HfNbO4 [I4_1md] / HSE06 / electronic permittivity 4.84 / refractive index 2.20 / birefringence 0.092 / reflectance below the gap 0.141 / electronic polarisability 9.90 Å³ per formula unit
perovskite LaLuO3 / HSE06 / electronic permittivity 4.08 / refractive index 2.02 / birefringence 0.049 / reflectance below the gap 0.114 / electronic polarisability 8.85 Å³ per formula unit
Cs2TeO3 [P321] / HSE06 / electronic permittivity 2.80 / refractive index 1.67 / birefringence 0.036 / reflectance below the gap 0.063 / electronic polarisability 13.8 Å³ per formula unit
Tl2GeSe3 [P-1] / r2SCAN and r2SCAN+rVV10 / electronic permittivity 8.50 / ionic permittivity 14.2 / refractive index 2.92 / birefringence 0.355 / reflectance below the gap 0.239 / electronic polarisability 29.7 Å³ per formula unit
BaBi2Al2O7 [R32] / HSE06 / electronic permittivity 3.25 / refractive index 1.80 / birefringence 0.116 / reflectance below the gap 0.082 / electronic polarisability 21.8 Å³ per formula unit
CuNb2O6 [Pbcn] / HSE06, on the structure from r2SCAN+U / electronic permittivity 4.98
ZnO [R3m] / HSE06 / electronic permittivity 3.81 / refractive index 1.95 / birefringence 0.008 / reflectance below the gap 0.104 / electronic polarisability 2.73 Å³ per formula unit; vs experiment: ZnO (P63mc): electronic permittivity 3.7, refractive index 2.1 (at 525 nm, approximate, for 500-550 nm); ZnO (hexagonal, P63mc): size of the birefringence 0.016 (at 589 nm)
ZnGa2TeSe3 [P1] / r2SCAN and r2SCAN+rVV10 / electronic permittivity 7.42 / ionic permittivity 2.94 / refractive index 2.72 / birefringence 0.060 / reflectance below the gap 0.214 / electronic polarisability 28.9 Å³ per formula unit
RbPb2Br5 [I4/mcm] / HSE06 / electronic permittivity 4.44 / refractive index 2.11 / birefringence 0.249 / reflectance below the gap 0.127 / electronic polarisability 32.4 Å³ per formula unit
rock-salt SrS [Fm-3m] / HSE06 / electronic permittivity 4.21 / refractive index 2.05 / birefringence 0.000 / reflectance below the gap 0.119 / electronic polarisability 6.72 Å³ per formula unit; vs experiment: electronic permittivity 4.4 (rock-salt), refractive index 2.107 (B1, at 589 nm)
C2H10CeCl3O3 [P-1] / HSE06 / electronic permittivity 2.65 / refractive index 1.63 / birefringence 0.095 / reflectance below the gap 0.057 / electronic polarisability 19.1 Å³ per formula unit
wadeite-type K2TiSi3O9 / HSE06 / electronic permittivity 2.86 / refractive index 1.69 / birefringence 0.067 / reflectance below the gap 0.066 / electronic polarisability 18.1 Å³ per formula unit